Computed values

Compound & Symmetry & Functional & Result \\
\hline
cubic SrCaAuP & F-43m, no. 216 & DFT (PBEsol) & unit cell volume (Z = 4) 380.1 Å³ \\
hexagonal Zr₆SnBi₂ & P-62m, no. 189 & DFT (PBEsol) & unit cell volume (Z = 1) 206.9 Å³ \\
hexagonal SrIn₂ & P6₃/mmc, no. 194 & DFT (r2SCAN) & unit cell volume (6 atoms) 178.5 Å³; volume per atom 29.75 Å³ \\
monoclinic VIn₃₁Sn₁₆Se₁₆ & P2, no. 3 & r2SCAN+rVV10 & unit cell volume (64 atoms) 2067 Å³ \\
orthorhombic InGaAlAsSb₂ & C222, no. 21 & DFT (r2SCAN) & conventional cell volume 560.4 Å³; number of atoms in the cell 24 \\
orthorhombic RbAuF₄ & Immm, no. 71 & BEEF-vdW & unit cell volume 466.2 Å³; number of atoms in the cell 24; volume per atom 19.43 Å³ \\
LaYO2(CN2) & Pbam & r2SCAN+rVV10 & volume of the conventional unit cell 380.0 Å³; number of formula units Z 4 \\
cubic Mn₃GaN & Pm-3m, no. 221 & DFT (PBEsol) & volume of the conventional unit cell (Z = 1) 51.66 Å³; volume per atom 10.33 Å³ \\
tetragonal ZrSn₂GeO₈ & I-4, no. 82 & revPBE & cell volume V (Z = 2) 279.4 Å³ \\
cubic Ba₂ZrTiO₆ & Fm-3m, no. 225 & SevenNet-0 (machine-learned potential) & volume of the conventional unit cell 567.6 Å³; number of formula units Z 4 \\
rhombohedral CoPtPd₅ & R3m, no. 160 & DFT (PBEsol) & conventional cell volume (hexagonal axes, Z = 3) 296.9 Å³; volume per atom 14.14 Å³ \\
B2 CsCl & - & DFT (PBE) & conventional cell volume 74.41 Å³; number of atoms in the cell 2 \\